Simulation summary

Within r2SCAN+rVV10, H2S (space group Pbcm, No. 57) is found to have a mean Bader charge (H) of 0.05 e and a mean Bader charge (S) of -0.10 e.

intermetallic Ba3Pd8Bi (space group R3m, No. 160) was studied in r²SCAN, where its mean Bader charge (Ba) equals 1.18 e, its mean Bader charge (Pd) equals -0.47 e and its mean Bader charge (Bi) equals 0.21 e.